Calculated properties

| formula | space group | functional | lowest direct exciton binding energy [eV] | optical gap (lowest bright exciton) [eV] | BSE refractive index at 589 nm | lab value |
|---|---|---|---|---|---|---|
| GaFeTa2O8 | Cm | HSE06+BSE | 1.060 | 3.712 | 2.078 | - |
| YAB (YAl$_{3}$B$_{4}$O$_{12}$) | - | HSE06+BSE | 1.370 | 6.410 | 1.819 | refractive index 1.6869 (at 1064 nm, along c) |
| NaInH$_{4}$ | Cmcm | HSE06+BSE | 1.006 | 4.589 | 2.026 | - |
| β-B2O3 | Cmc21 | HSE06+BSE | 1.262 | 9.841 | 1.685 | B2O3 (amorphous, vitreous): refractive index 1.463 (287.6 K) |